Computed values

Q: What does r2SCAN meta-GGA give for NiGeSe (P21/c)?
A: The energy of formation is -0.33 eV per atom.

Task: estimate the r2SCAN meta-GGA result for monoclinic CaAgAu (C2/m).
Answer: energy of formation -0.55 eV per atom

Task: estimate the r2SCAN+rVV10 result for triclinic C12H28O4P2Se4 (P-1).
Answer: energy of formation -0.35 eV per atom

Q: What does r2SCAN meta-GGA give for rhombohedral W7Mo (R-3m)?
A: The energy of formation is 0.00 eV per atom.

Q: What does SCAN+rVV10 give for monoclinic MgGeP2O8 (C2/m)?
A: The energy of formation is -2.51 eV per atom.

Task: estimate the r2SCAN meta-GGA result for tetragonal CaRh4Ge2 (P42/mnm).
Answer: energy of formation -0.63 eV per atom

Q: What does PBEsol+D3 give for Ba2In2O5 (I-42m)?
A: The energy of formation is -2.21 eV per atom.

Task: estimate the PET-OMat-S (machine-learned potential) result for monoclinic CaAsPN4 (Cc).
Answer: energy of formation -0.44 eV per atom

Q: What does r2SCAN meta-GGA give for monoclinic Sc4Ti2Si3C3 (C2/c)?
A: The energy of formation is -0.78 eV per atom.

Task: estimate the DFT (PBEsol) result for tetragonal LiAlTe2 (I4/mcm).
Answer: energy of formation -0.59 eV per atom

Q: What does DFT (PBEsol) give for tetragonal LiCd3Ta2Pd18 (I4mm)?
A: The energy of formation is -0.37 eV per atom.

Task: estimate the r2SCAN meta-GGA result for orthorhombic LaCoHf2N4 (Cmcm).
Answer: energy of formation -1.51 eV per atom

Q: What does r2SCAN+rVV10 give for GeAsSe (C2/m)?
A: The energy of formation is -0.14 eV per atom.

Q: What does r2SCAN+rVV10 give for tetragonal CFN (P4/nmm)?
A: The energy of formation is -0.10 eV per atom.

Task: estimate the DFT (PBEsol) result for monoclinic Ba8ZnCd3 (C2/m).
Answer: energy of formation -0.20 eV per atom

Task: estimate the r2SCAN+rVV10 result for a disordered solid solution of (Bi0.3665As0.6335)2Te3 (R-3m).
Answer: energy of formation -0.08 eV per atom